| crystal | symmetry | theory | bulk resistivity at room temperature [uOhm cm] |
|---|---|---|---|
| Ti1 W7 | Im-3m | DFT (r2SCAN) | 5.6 |